Computed values

## Li3LaP2 (P-3m1, #164)
r2SCAN results
E_f: -1.16 eV/atom

## CsErCdTe3 (Cmcm), at 300 K
r2SCAN+rVV10 results
frequency at 50% cumulative lattice thermal conductivity for 100 nm grains: 34 1/cm
frequency at 90% cumulative lattice thermal conductivity for 100 nm grains: 87 1/cm

## Eu2GeOsO8 (C2, #5), for T = 300 K
r2SCAN results
frequency at 50% cumulative lattice thermal conductivity for 100 nm grains: 65 1/cm
frequency at 90% cumulative lattice thermal conductivity for 100 nm grains: 146 1/cm

## Sc6As2TeS3 (C2/m, #12)
r2SCAN results
electron occupation of the 3d subshell per scandium atom: 1.9
mean energy of the filled scandium 3d states measured from the Fermi level: -3.31 eV
electron occupation of the 4s subshell per arsenic atom: 1.6
mean energy of the filled arsenic 4s states measured from the Fermi level: -11.59 eV
electron occupation of the 4p subshell per arsenic atom: 4.1
mean energy of the filled arsenic 4p states measured from the Fermi level: -3.42 eV

## In3Ga3PSb5 (Pmm2, #25)
r2SCAN results
remark: doubtful
R at 589 nm: 70.91 %
refractive index at 589 nm: 2.989
optical constant k at λ = 589 nm: 5.019
refractive index at 193 nm: 0.608

## Be3Mn4Si3O12Se (P-43n, #218)
r2SCAN+U results
single-crystal elastic constant C11: 170 GPa
single-crystal elastic constant C12: 96.3 GPa
single-crystal elastic constant C44: 54.3 GPa

## Mg2NiAl3 (P63/mmc, #194)
WC results
electronic density of states near the Fermi level (within about 0.4 eV): 0.327 states/eV per atom

## Ba4ZrTi3O12 (R-3m)
r2SCAN results
hole eff. mass (ab plane): 2.6 mₑ
hole effective mass along [001]: 9.5 mₑ